First-principles data

We ran r2SCAN+rVV10 on C13H14O3S2 (P2_1) and found that its 2p orbital population per C atom (occupied states) is 2.9, its barycentre of the filled part of the C 2p band referenced to the valence band edge Ev is -4.68 eV, its 1s orbital population per H atom (occupied states) is 0.7, its barycentre of the filled part of the H 1s band referenced to the valence band edge Ev is -5.53 eV, its 2p orbital population per O atom (occupied states) is 4.7 and its barycentre of the filled part of the O 2p band referenced to the valence band edge Ev is -4.14 eV. We ran r2SCAN meta-GGA on Ti3Rh4Zn (P4/mmm) and found that its 3d orbital population per Ti atom (occupied states) is 2.8, its centre of gravity of the occupied Ti 3d states with respect to the Fermi energy is -3.05 eV, its 4d orbital population per Rh atom (occupied states) is 8.4, its centre of gravity of the occupied Rh 4d states with respect to the Fermi energy is -3.50 eV, its 3d orbital population per Zn atom (occupied states) is 10 and its centre of gravity of the occupied Zn 3d states with respect to the Fermi energy is -7.49 eV. When CrNiRhIr (Pmm2) is calculated with r2SCAN meta-GGA, the 5d orbital population per Ir atom (occupied states) is 7.9 and the centre of gravity of the occupied Ir 5d states with respect to the Fermi energy is -3.51 eV. When Tl2ZnNp3O12 (P-1) is calculated with r2SCAN+U, the 6s orbital population per Tl atom (occupied states) is 1.9, the barycentre of the filled part of the Tl 6s band referenced to the valence band edge Ev is -3.17 eV, the 6p orbital population per Tl atom (occupied states) is 0.4, the barycentre of the filled part of the Tl 6p band referenced to the valence band edge Ev is -2.72 eV, the 3d orbital population per Zn atom (occupied states) is 9.9 and the barycentre of the filled part of the Zn 3d band referenced to the valence band edge Ev is -4.59 eV.